First-principles data

Ba2Ag5CmS6 in C2/m by r2SCAN => separation of the two highest valence bands in the VBM spin channel 0.26 eV
Cd1 Cl6 K1 Pd1 in C2 by r2SCAN+rVV10 => separation of the two highest valence bands in the VBM spin channel 0.89 eV
Ce1 Cs3 Pu2 Se6 in C2/m by r2SCAN+rVV10 => separation of the two highest valence bands in the VBM spin channel 0.40 eV, magnitude of the VBM offset between spin channels 1.63 eV
C16H20CoN14S2 in P-1 by r2SCAN+rVV10 => separation of the two highest valence bands in the VBM spin channel 0.12 eV, magnitude of the VBM offset between spin channels 0.49 eV
Br5 Eu2 Rb1 in I4/mcm by r2SCAN+rVV10 => separation of the two highest valence bands in the VBM spin channel 0.00 eV
Rb2Rh2US6 in C2/m by r2SCAN => separation of the two highest valence bands in the VBM spin channel 0.01 eV
Co1 F4 Sn1 in P-1 by r2SCAN+U => separation of the two highest valence bands in the VBM spin channel 0.03 eV
Li6NiH8 in Fm-3m by r2SCAN => separation of the two highest valence bands in the VBM spin channel 1.10 eV
Np1 Rb1 S3 Zn1 in Cmcm by r2SCAN+rVV10 => separation of the two highest valence bands in the VBM spin channel 0.00 eV
RbCrP2Se5S2 in C2 by r2SCAN+rVV10 => separation of the two highest valence bands in the VBM spin channel 0.01 eV
CrTi3Sn2(PO4)6 in R3 by r2SCAN+U => separation of the two highest valence bands in the VBM spin channel 2.27 eV, magnitude of the VBM offset between spin channels 2.54 eV
CuInV4S8 in I-4m2 by r2SCAN => separation of the two highest valence bands in the VBM spin channel 0.00 eV